DFT results

Tl2Pa3Se8 (C2/m) by r2SCAN+rVV10 -> average Bader charge of Tl 0.63 e, average Bader charge of Pa 2.14 e, average Bader charge of Se -0.96 e
monoclinic Fe1 O8 V3 (Cm, no. 8) by r2SCAN+U and HSE06 (remark: signs depend on the cell's orientation) -> piezoelectric modulus d31 -1.3 pC/N, piezoelectric modulus d32 0.3 pC/N, piezoelectric modulus d33 -5.0 pC/N, piezoelectric modulus d35 2.2 pC/N
tetragonal Al1 Li2 Ta1 (P4mm, no. 99) by r2SCAN -> maximum atomic magnetic moment μ_max 0.19 μB, J_s 0.00 T, absolute value of the spin polarization at E_F 0.00 %, energy change from FM to the most stable non-FM ordering -13.1 meV per magnetic atom
tetragonal Al1 In1 Mg1 Sb4 Sn1 (I-4, no. 82), wavelength: 850, thickness: 1000, diameter: 20, bias: 1, gap: HSE06, bands: hse06 by AMSET (on HSE06's bands) -> μ_e in the photodiode 5232.4 cm2/V·s, mobility μ_p of holes in the photodiode material 323.4 cm2/V·s
MnFe6Al3 (P21/m) by r2SCAN -> C11 249 GPa, C12 29.2 GPa, C13 88.9 GPa, C22 280 GPa, C23 127 GPa, C33 173 GPa
trigonal ordered Na0.5K0.5Se0.5S0.5 (P3m1, no. 156) by rMS-RPBEl -> cell volume per atom 31.1 Å3/atom
triclinic Mg4 N4 Sn1 (P-1, no. 2) by HSE06 -> calculated E_g 1.74 eV
hexagonal C1 Fe2 Ge1 Th1 (P6_3/mmc, no. 194) by r2SCAN -> formation energy -0.21 eV per atom